When amorphous B40Si37Al23 oxide is calculated with r2SCAN with HSE06's shift (remark: a learned potential made the glass), the calculated Tauc optical gap is 7.351 eV and the index of refraction at 633 nm is 1.495. When a-Ge<sub>0.38</sub>La<sub>0.31</sub>Nb<sub>0.31</sub>O<sub>2</sub> is calculated with r2SCAN with HSE06's shift (remark: a learned potential made the glass), the calculated Tauc optical gap is 4.857 eV and the index of refraction at 633 nm is 1.933. When amorphous Ti42Te58 oxide is calculated with r2SCAN with HSE06's shift (remark: a learned potential made the glass), the calculated Tauc optical gap is 3.572 eV and the index of refraction at 633 nm is 2.255. When amorphous As23Se66Te11 is calculated with r2SCAN with HSE06's shift (remark: a learned potential made the glass; this method failed a lab check: Tauc gap, between like materials), the calculated Tauc optical gap is 1.332 eV. When amorphous Si11Ge5Se61Te23 is calculated with r2SCAN with HSE06's shift (remark: a learned potential made the glass; this method failed a lab check: Tauc gap, between like materials), the calculated Tauc optical gap is 1.241 eV. When a-Si<sub>0.46</sub>Al<sub>0.31</sub>Mg<sub>0.23</sub>O<sub>1.615</sub> is calculated with r2SCAN with HSE06's shift (remark: a learned potential made the glass), the calculated Tauc optical gap is 6.104 eV and the index of refraction at 633 nm is 1.572. We ran r2SCAN with HSE06's shift on amorphous Sn78Al11Zn11 oxide (remark: a learned potential made the glass) and found that its calculated Tauc optical gap is 2.28 eV and its index of refraction at 633 nm is 2.050. When amorphous aluminum silicon hafnium oxynitride (Si/(Al+Si+Hf) = 0.28, Hf/(Al+Si+Hf) = 0.06, N/(N+O) = 0.26) is calculated with r2SCAN with HSE06's shift (remark: a learned potential made the glass), the calculated Tauc optical gap is 4.903 eV and the index of refraction at 633 nm is 1.779. When a-Ta<sub>0.75</sub>Ba<sub>0.13</sub>Ge<sub>0.12</sub>O<sub>2.245</sub> is calculated with r2SCAN with HSE06's shift (remark: a learned potential made the glass), the calculated Tauc optical gap is 4.734 eV and the index of refraction at 633 nm is 1.999. When amorphous hafnium yttrium magnesium oxynitride (Y/(Hf+Y+Mg) = 0.2, Mg/(Hf+Y+Mg) = 0.18, N/(N+O) = 0.3) is calculated with r2SCAN with HSE06's shift (remark: a learned potential made the glass), the calculated Tauc optical gap is 3.81 eV and the index of refraction at 633 nm is 2.225. When amorphous Ta56Nb30Bi14 oxide is calculated with r2SCAN with HSE06's shift (remark: a learned potential made the glass), the calculated Tauc optical gap is 4.22 eV and the index of refraction at 633 nm is 2.149. We ran r2SCAN with HSE06's shift on a-Ge<sub>0.25</sub>Te<sub>0.15</sub>Se<sub>0.6</sub> (remark: a learned potential made the glass; this method failed a lab check: Tauc gap, between like materials) and found that its calculated Tauc optical gap is 1.35 eV. When a-Ga<sub>0.08</sub>Ge<sub>0.29</sub>Si<sub>0.21</sub>Te<sub>0.42</sub> is calculated with r2SCAN with HSE06's shift (remark: a learned potential made the glass; this method failed a lab check: Tauc gap, between like materials), the calculated Tauc optical gap is 0.775 eV. When a-Ge<sub>0.31</sub>Sb<sub>0.3</sub>Te<sub>0.14</sub>Se<sub>0.25</sub> is calculated with r2SCAN with HSE06's shift (remark: a learned potential made the glass; this method failed a lab check: Tauc gap, between like materials), the calculated Tauc optical gap is 0.286 eV. We ran r2SCAN with HSE06's shift on a-Si–Te (20 at.% Si and 80 at.% Te) (remark: a learned potential made the glass; this method failed a lab check: Tauc gap, between like materials) and found that its calculated Tauc optical gap is 0.891 eV. When amorphous silicon calcium oxynitride (Ca/(Si+Ca) = 0.13, N/(N+O) = 0.74) is calculated with r2SCAN with HSE06's shift (remark: a learned potential made the glass), the calculated Tauc optical gap is 5.00 eV and the index of refraction at 633 nm is 1.902.